Calculated properties

Calculations on the 2D heterostructure MgI2/ZrNI with HSE06 with r2SCAN's spin-orbit shift yield a computed Eg(bottom layer) of 1.17 eV and a computed Eg(top layer) of 4.25 eV.

With HSE06 with r2SCAN's spin-orbit shift, we obtain for the 2D heterostructure WSe2/MoSe2 a computed Eg(bottom layer) of 1.79 eV and a computed Eg(top layer) of 1.72 eV.

With HSE06 with r2SCAN's spin-orbit shift, we obtain for TeO2 on SnS a computed Eg(bottom layer) of 2.126 eV and a computed Eg(top layer) of 3.665 eV.

Calculations on the 2D heterostructure ZrSe2/PtTeS with HSE06 with r2SCAN's spin-orbit shift yield a computed Eg(bottom layer) of 1.230 eV and a computed Eg(top layer) of 1.075 eV.